Simulation summary

Within r²SCAN, a neutral Cu vacancy in NiCu (P63/mmc) (Cu-rich) is found to have an unrelaxed defect formation energy of 1.41 eV and a change in total magnetic moment of 0.0 μB.

Within r²SCAN, the point defect V_Al (q = 0) in luzonite-type AlGa₃As₄ (Al-rich) is found to have an unrelaxed defect formation energy of 4.53 eV and a change in total magnetic moment of 1 μB.

The point defect V_Zn (q = 0) in Zn₃Ti₃N (No. 227) (site 16c at 0 0 0, Zn-rich) was studied in r²SCAN, where its unrelaxed defect formation energy equals 1.83 eV and its change in total magnetic moment equals 2.8 μB.

Within r²SCAN, the point defect V_Rh (q = 0) in Rh₉NbTa₂ (No. 123) (site 1c at 0.5 0.5 0, Rh-rich) is found to have an unrelaxed defect formation energy of 2.96 eV and a change in total magnetic moment of 0.0 μB.

The point defect V_Te (q = 0) in CdI2-type RhTe₂ (Te-rich) was studied in r2SCAN+rVV10, where its unrelaxed defect formation energy equals 2.38 eV and its change in total magnetic moment equals 0.0 μB.

Within r²SCAN, the point defect Vac_V (q = 0) in VCo₄NiS₈ (No. 160) (V-rich) is found to have an unrelaxed defect formation energy of 5.09 eV.

Within r²SCAN, a neutral Sc vacancy in Sc2SiSe (Cmcm) (site 4c at 0 0.33 0.25, Sc-rich) is found to have an unrelaxed defect formation energy of 1.90 eV and a change in total magnetic moment of 0.0 μB.

The point defect V_Ga (q = 0) in zincblende GaN (No. 216) (Ga-rich) was studied in r²SCAN, where its unrelaxed defect formation energy equals 7.94 eV and its change in total magnetic moment equals 3 μB.

Within r²SCAN, the point defect V_N (q = 0) in Ga₂Ca₃N₄ (No. 15) (site 8f at 0.16 0.08 0.57, N-rich) is found to have an unrelaxed defect formation energy of 3.51 eV and a change in total magnetic moment of 1 μB.

The point defect V_Sr (q = 0) in Ru₄SrSb₁₂ (No. 204) (Sr-rich) was studied in r²SCAN, where its unrelaxed defect formation energy equals 3.94 eV and its change in total magnetic moment equals 0.0 μB.

Within r²SCAN, the point defect V_O (q = 0) in Y₂CaO₄ (No. 227) (O-rich) is found to have an unrelaxed defect formation energy of 7.12 eV and a change in total magnetic moment of 0.0 μB.

The point defect V_Ca (q = 0) in Ta₂Ca₄O₉ (No. 165) (site 4d at 1/3 2/3 0.02, Ca-rich) was studied in r²SCAN, where its unrelaxed defect formation energy equals 11.41 eV.